Simulation summary

r2SCAN gives hexagonal NiFe3Zr3Ge2 [P-62m] an energy above the convex hull of 88 meV atom⁻¹, an E_coh per atom of 5.31 eV/atom, a Fermi-level density of states of 0.52 per eV per atom, a bare electronic specific heat coefficient γ of 11.07 mJ/(mol K²) and a crystallographic density Dx of 7.43 g cm⁻³.

r2SCAN predicts that cubic SnRh2Mg [Fm-3m] has an energy above the convex hull of 0.0 meV atom⁻¹, an E_coh per atom of 4.63 eV/atom, a Fermi-level density of states of 0.40 per eV per atom, a bare electronic specific heat coefficient γ of 3.80 mJ/(mol K²), a crystallographic density Dx of 9.34 g cm⁻³ and a formation energy with SOC of -0.664 eV/atom.

r2SCAN gives Mg2PdZn2 [C2/c] an energy above the convex hull of 89 meV atom⁻¹, an E_coh per atom of 2.44 eV/atom, a Fermi-level density of states of 0.31 per eV per atom, a bare electronic specific heat coefficient γ of 3.70 mJ/(mol K²) and a crystallographic density Dx of 5.74 g cm⁻³.

r2SCAN gives YMgGaGe2 [P3m1] an energy above the convex hull of 3 meV atom⁻¹, an E_coh per atom of 3.83 eV/atom, a Fermi-level density of states of 0.12 per eV per atom, a bare electronic specific heat coefficient γ of 1.40 mJ/(mol K²) and a crystallographic density Dx of 5.02 g cm⁻³.

r2SCAN gives tetragonal VNb14Ta [P4/mmm] an energy above the convex hull of 19 meV atom⁻¹, an E_coh per atom of 6.41 eV/atom, a Fermi-level density of states of 1.18 per eV per atom, a bare electronic specific heat coefficient γ of 44.5 mJ/(mol K²), a crystallographic density Dx of 8.91 g cm⁻³ and a formation energy with SOC of 0.005 eV/atom.

r2SCAN+U gives monoclinic Mn3O13P3 [P21/m] an energy above the convex hull of 61 meV atom⁻¹, a Fermi-level density of states of 0.10 per eV per atom, a bare electronic specific heat coefficient γ of 4.4 mJ/(mol K²) and a crystallographic density Dx of 3.42 g cm⁻³.

r2SCAN gives tetragonal Sn2Zr3 [P4/mbm] an energy above the convex hull of 65 meV atom⁻¹, an E_coh per atom of 5.29 eV/atom, a Fermi-level density of states of 0.79 per eV per atom, a bare electronic specific heat coefficient γ of 9.35 mJ/(mol K²), a crystallographic density Dx of 7.43 g cm⁻³ and a formation energy with SOC of -0.577 eV/atom.

r2SCAN predicts that tetragonal GaAu3Ag12 [P4/mmm] has an energy above the convex hull of 21 meV atom⁻¹, an E_coh per atom of 3.01 eV/atom, a Fermi-level density of states of 0.27 per eV per atom, a bare electronic specific heat coefficient γ of 10.2 mJ/(mol K²), a crystallographic density Dx of 11.78 g cm⁻³ and a formation energy with SOC of -0.038 eV/atom.

r2SCAN gives Ba2CoAgN [P4/mmm] an energy above the convex hull of 43 meV atom⁻¹, an E_coh per atom of 3.69 eV/atom, a Fermi-level density of states of 0.46 per eV per atom, a bare electronic specific heat coefficient γ of 5.35 mJ/(mol K²) and a crystallographic density Dx of 6.25 g cm⁻³.

r2SCAN predicts that tetragonal Ag6BO8S [I41/amd] has an energy above the convex hull of 0.0 meV atom⁻¹, an E_coh per atom of 3.99 eV/atom, a Fermi-level density of states of 0.28 per eV per atom, a bare electronic specific heat coefficient γ of 10.4 mJ/(mol K²) and a crystallographic density Dx of 6.74 g cm⁻³.

r2SCAN predicts that hexagonal Zn4CuLa [P-6m2] has an energy above the convex hull of 0.0 meV atom⁻¹, an E_coh per atom of 2.62 eV/atom, a Fermi-level density of states of 0.41 per eV per atom, a bare electronic specific heat coefficient γ of 5.82 mJ/(mol K²) and a crystallographic density Dx of 7.41 g cm⁻³.

r2SCAN gives Nb2CrFe [Fm-3m] an energy above the convex hull of 132 meV atom⁻¹, an E_coh per atom of 5.14 eV/atom, a Fermi-level density of states of 0.50 per eV per atom, a bare electronic specific heat coefficient γ of 4.68 mJ/(mol K²) and a crystallographic density Dx of 8.42 g cm⁻³.